DFT results

1. Rb$_{2}$SrMnBr$_{6}$ (#225): r2SCAN+U+rVV10 shifted to the HSE06 gap onset of direct absorption at 10 per μm 5.66 eV, direct absorption at 589 nm 0.00 per μm, efficiency of an ideal solar cell 0.5 μm thick by direct absorption 0.0 %
2. LiBaF3 (Pm-3m): r2SCAN shifted to the HSE06 gap onset of direct absorption at 10 per μm 9.97 eV, direct absorption at 589 nm 0.00 per μm, efficiency of an ideal solar cell 0.5 μm thick by direct absorption 0.0 %
3. Fr$_{2}$TcBr$_{6}$ (#225): r2SCAN+rVV10 shifted to the HSE06 gap onset of direct absorption at 10 per μm 3.04 eV, direct absorption at 589 nm 0.00 per μm, efficiency of an ideal solar cell 0.5 μm thick by direct absorption 4.8 %
4. Ba$_{2}$AlUO$_{6}$ (#225): r2SCAN+U shifted to the HSE06 gap onset of direct absorption at 10 per μm 5.32 eV, direct absorption at 589 nm 0.00 per μm, efficiency of an ideal solar cell 0.5 μm thick by direct absorption 0.0 %
5. SrMoO$_{3}$ (#2): r2SCAN+U shifted to the HSE06 gap onset of direct absorption at 10 per μm 1.75 eV, efficiency of an ideal solar cell 0.5 μm thick by direct absorption 20.4 %
6. antifluorite Rb$_{2}$Se: r2SCAN+rVV10 shifted to the HSE06 gap onset of direct absorption at 10 per μm 3.65 eV, direct absorption at 589 nm 0.00 per μm, efficiency of an ideal solar cell 0.5 μm thick by direct absorption 3.2 %